{"formula": "VInO₂F₄", "sg": "P2/c, monoclinic", "xc": "r2SCAN+rVV10", "calculated band gap [eV]": 2.1}